Computed values

formula  symmetry  system  functional  remark  result  measured
diamond cubic Si  -  Au_Si defect  HSE06  -  charge-state transition level (+/0) referenced to the VBM 0.19 eV; charge-state transition level (+/0) under the CBM 0.96 eV; charge-state transition level (0/-) referenced to the VBM 0.68 eV; charge-state transition level (0/-) under the CBM 0.46 eV  Si (Fd-3m): defect level above the valence band = 0.35 eV (for Au, deep donor), defect level below the conduction band = 0.76 eV (for Au, donor), defect level above the valence band = 0.58 eV (for Au, 300 K, acceptor), defect level below the conduction band = 0.55 eV (for Au, acceptor level)
InCuSiS₄  #82  N_S defect  DD-RSH-CAM  -  charge-state transition level (0/-) referenced to the VBM 2.25 eV; charge-state transition level (0/-) under the CBM 1.14 eV  -
benitoite-type BaSi₄O₉  -  Cl_O defect, at fractional coordinates (0.11, 0.44, 0.11), position 12l  DD-RSH-CAM  -  charge-state transition level (+/-) referenced to the VBM 6.40 eV; charge-state transition level (+/-) under the CBM 2.10 eV  -
NdB₃O₆  #15  Si_B defect, 8f site, fractional coordinates 0.23, 0.43, 0.08  r2SCAN with HSE06 band edges  4f levels left out  charge-state transition level (+/-) referenced to the VBM 4.70 eV; charge-state transition level (+/-) under the CBM 2.68 eV  -
BaSi₂P₂  #105  V_P defect  HSE06  -  charge-state transition level (+/0) referenced to the VBM 0.60 eV; charge-state transition level (+/0) under the CBM 0.74 eV; charge-state transition level (0/-) referenced to the VBM 0.85 eV; charge-state transition level (0/-) under the CBM 0.49 eV  -
ScBa₂O₃F  #107  V_Ba defect, Wyckoff site 2a, x = 0, y = 0, z = 0  HSE06  -  charge-state transition level (0/-) referenced to the VBM 0.62 eV; charge-state transition level (0/-) under the CBM 4.42 eV; charge-state transition level (-/2-) referenced to the VBM 0.65 eV; charge-state transition level (-/2-) under the CBM 4.39 eV  -
chalcopyrite ZnSiSb₂  -  Fe_Zn defect  r2SCAN+rVV10 with HSE06 band edges  -  charge-state transition level (0/-) referenced to the VBM 0.46 eV; charge-state transition level (0/-) under the CBM 0.71 eV  -
O₆₆.₆₇Zr₃₃.₃₃ glass  -  Caᵢ defect, average over sites  HSE06  this method failed its lab check; a learned potential made the glass; the carrier often lies away from the defect  charge-state transition level (2+/+) referenced to the VBM 4.34 eV; charge-state transition level (2+/+) under the CBM 0.87 eV; charge-state transition level (+/0) referenced to the VBM 4.54 eV; charge-state transition level (+/0) under the CBM 0.67 eV  -